Computed values

Q: What does PBEsol+DMFT give for substitutional lanthanum on the barium site (LaBa) in tetragonal BaCrS$_2$ (space group #129) (1 in 8)?
A: The largest lasting moment of a d shell in the paramagnet is 4.408 μB and the largest instantaneous moment of a d shell is 4.479 μB.

Task: estimate the PBEsol+DMFT result for substitutional titanium on the tin site (TiSn) in NiAs-type SnCu (space group #194) (1 in 16).
Answer: largest lasting moment of a d shell in the paramagnet 0.688 μB and largest instantaneous moment of a d shell 1.748 μB

Task: estimate the PBEsol+DMFT result for tetragonal LaRuCoSi$_2$ (space group #119).
Answer: largest lasting moment of a d shell in the paramagnet 0.092 μB, largest instantaneous moment of a d shell 1.424 μB and mass enhancement of the quasiparticles 1.135

Task: estimate the PBEsol+DMFT result for monoclinic YFeIn (space group #12).
Answer: largest lasting moment of a d shell in the paramagnet 0.674 μB, largest instantaneous moment of a d shell 1.883 μB and mass enhancement of the quasiparticles 1.814

Q: What does PBEsol+DMFT give for monoclinic Ta$_3$Nb$_3$As$_3$SbP$_2$ (space group #5)?
A: The largest lasting moment of a d shell in the paramagnet is 0.048 μB, the largest instantaneous moment of a d shell is 1.731 μB and the mass enhancement of the quasiparticles is 1.048.

Q: What does PBEsol+DMFT give for Au substituting for Co in Heusler MnCo2Si (space group Fm-3m) (1 in 16)?
A: The largest lasting moment of a d shell in the paramagnet is 3.367 μB and the largest instantaneous moment of a d shell is 3.550 μB.

Task: estimate the PBEsol+DMFT result for Co3Ni (space group I4/mmm) (at 2 GPa).
Answer: largest lasting moment of a d shell in the paramagnet 0.807 μB, largest instantaneous moment of a d shell 1.620 μB and mass enhancement of the quasiparticles 2.272

Task: estimate the PBEsol+DMFT result for a neutral sulfur vacancy (VS) (next to 1 Al, 2 Cr and 1 Zn) in orthorhombic ZnCrAlS$_4$ (space group #74) (28-atom cell).
Answer: largest lasting moment of a d shell in the paramagnet 3.334 μB and largest instantaneous moment of a d shell 3.527 μB